Calculated properties

[DFT-r2SCAN] Y₅Cu₂Ga in I4/mcm, tetragonal: states at the Fermi level = 1.17 per eV per atom
[DFT-r2SCAN] Yb₃Ni in Pnma, orthorhombic: states at the Fermi level = 0.89 per eV per atom
[DFT-r2SCAN] In₂Sn₅ in Immm, orthorhombic: states at the Fermi level = 0.48 per eV per atom
[DFT-r2SCAN] V₅W₅Mo₂ in C2/m, monoclinic: states at the Fermi level = 0.61 per eV per atom
[r2SCAN+rVV10] CuNiMnTe₃ in P2₁/m, monoclinic: states at the Fermi level = 0.43 per eV per atom
[DFT-r2SCAN] La₃RuPd₂ in Cmmm, orthorhombic: states at the Fermi level = 0.58 per eV per atom
[DFT-r2SCAN] ScPd₉Cu₂ in P4/mmm, tetragonal: states at the Fermi level = 0.85 per eV per atom